r2SCAN+rVV10 run on monoclinic RbCoNpS3 (space group P2_1/m) finished: mean Bader basin volume (Rb) = 27.1 Å³, mean Bader basin volume (Co) = 12.8 Å³, mean Bader basin volume (Np) = 19.4 Å³, mean Bader basin volume (S) = 30.1 Å³
r2SCAN run on orthorhombic Sr2In (space group Pnma) finished: nearest neighbours (Sr–In) = 3.42 Å
HSE06 + spin-orbit coupling run on GaN/In0.125Al0.4375Ga0.4375N on GaN(10−10) finished: electron barrier from the first layer into the second = 0.087 eV, theoretical first layer's gap = 3.222 eV, theoretical second layer's gap = 3.517 eV
r2SCAN run on rhombohedral Ca3La4O9 (space group R3) finished: theoretical least direct gap = 3.85 eV
r2SCAN+rVV10 shifted to the HSE06 gap run on triclinic C16H13Cl (space group P-1) finished: refractive index at long wavelengths = 1.83, electronic permittivity = 3.36, refractive index at 589 nm = 1.89, birefringence at long wavelengths = 0.250, birefringence at 589 nm = 0.298, Abbe number = 18
HSE12s run on monoclinic MgCdCuInSe4 (space group Cm) (remark: doubtful) finished: hole mass (harmonic mean over directions) = 0.455 m_e
HSE06 run on CuAu-type CuInS2, +1% (001) biaxial strain finished: theoretical band gap = 1.13 eV; vs observed: unstrained CuInS2 (chalcopyrite, I-42d): band gap = 1.5 eV (298 K)
r2SCAN run on Ti2NbV2B6 (space group Cmmm) finished: elastic constant (C44) = 221 GPa, elastic constant (C55) = 278 GPa, elastic constant (C66) = 215 GPa
r2SCAN run on orthorhombic CaCuNiTe3 (space group Cmcm) finished: energy of formation = -0.56 eV/atom
PBEsol run on trigonal In3AlP2As2 (space group P3m1) finished: elastic constant C33 = 129.8 GPa, elastic constant C44 = 25.24 GPa, Poisson's ratio (Hill average) = 0.294, Vickers hardness (empirical estimate) = 4.653 GPa, longitudinal speed of sound in a polycrystal = 4.707 km/s, transverse speed of sound in a polycrystal = 2.542 km/s
r2SCAN-L run on trigonal HfTi3Si2C6 (space group P3m1), +1.5% (0001) biaxial strain finished: energy relative to the unstrained cell = 5.630 meV/atom, mean in-plane stress, positive in tension = 4.751 GPa
optB88-vdW run on tetragonal AgIn3Sb2Te2 (space group P-4m2), +3% (001) biaxial strain finished: energy relative to the unstrained cell = 7.613 meV/atom, mean in-plane stress, positive in tension = 1.079 GPa
r2SCAN run on KHPO3F (space group P21) finished: gap slope with pressure = 136 meV/GPa, theoretical gap slope with log volume = -2.86 eV, theoretical least direct gap slope with log volume = -2.86 eV, hydrostatic bulk modulus = 21.0 GPa
r2SCAN run on trigonal SrCaNi2As2 (space group P-3m1) finished: wavelength (dip in reflectance) = 580 nm, reflectance (dip in reflectance) = 38 %
r2SCAN+rVV10 with HSE06 band edges run on P21/m Nb2Se3(10-1) on Fm-3m CaF2(111) (remark: this method failed a lab check: a barrier's change between two metals on one substrate) finished: electron barrier = 3.87 eV, hole barrier = 5.62 eV
harmonic phonons (r2SCAN+U, with PBEsol+U's Born charges) run on rhombohedral MgNi4O8 (space group R-3m), element: O finished: lowest optical phonon at Γ (negative if imaginary) by r2SCAN+U = 182 cm⁻¹, highest phonon at Γ without the LO shift by r2SCAN+U = 661 cm⁻¹, lowest phonon among the waves that double the cell (negative if imaginary) by r2SCAN+U = 67 cm⁻¹, most imaginary phonon (negative, or 0 if there is none) by r2SCAN+U = 0 cm⁻¹, top of the phonon spectrum by r2SCAN+U = 683 cm⁻¹, mean phonon frequency by r2SCAN+U = 442 cm⁻¹